Computed values

| Compound | Symmetry | System | Method | Remark | Result |
|---|---|---|---|---|---|
| SrCuAlTe3 | P21/m | - | r²SCAN+rVV10 | - | elastic constant (C44) 27.5 GPa; elastic constant (C55) 27.2 GPa; elastic constant (C66) 29.7 GPa; elastic constant (C15) 1.4 GPa; elastic constant (C25) 2.6 GPa; elastic constant (C35) 6.6 GPa |
| hexagonal Ge1 Li8 O6 | No. 185 | - | r2SCAN | - | mean on site force constant (Li) 89 N/m; mean on site force constant (Ge) 615 N/m; mean on site force constant (O) 206 N/m |
| YPd4Si | Cmmm | - | r2SCAN | metallic, and in good metals electrons carry most of the heat | bulk over shear modulus 3.53; longitudinal sound speed 4.91 km/s; transverse sound speed 2.23 km/s; mean sound speed 2.51 km/s; Debye temperature 291 K; minimum lattice thermal conductivity 0.79 W/(m K) |
| monoclinic Ca3 Hf4 O12 Sr1 | No. 6 | - | HSE06 | - | theoretical least direct gap 6.07 eV; density 7.13 g/cm³; energy above competing phases 7 meV/atom |
| monoclinic In2 Mn1 S2 Se2 | No. 5 | - | HSE06 | - | theoretical band gap 2.30 eV |
| monoclinic Fr2 H5 Na3 | No. 12 | - | r2SCAN | - | mean Bader basin volume (Fr) 45.2 Å³; mean Bader basin volume (Na) 10.9 Å³; mean Bader basin volume (H) 20.5 Å³ |
| hexagonal Cu1 Er3 S7 Sn1 | No. 173 | Er-on-Cu antisite defect, Δμ at the growth limit of lowest defect ΔH_f | r²SCAN with HSE06 band edges | - | formation energy with Fermi level at valence band top (charge +2) -0.61 eV; formation energy with Fermi level at valence band top (charge 0) 3.19 eV |
| trigonal Cl6 In1 Rb1 Sn1 | No. 149 | - | r²SCAN+rVV10 | - | electrons per atom (filled shells, Rb 4p) 6.0; band centre from the valence band top (filled shells, Rb 4p) -9.52 eV; electrons per atom (filled shells, In 5s) 0.8; band centre from the valence band top (filled shells, In 5s) -7.05 eV; electrons per atom (filled shells, In 5p) 1.4; electrons per atom (filled shells, Sn 5s) 2.0 |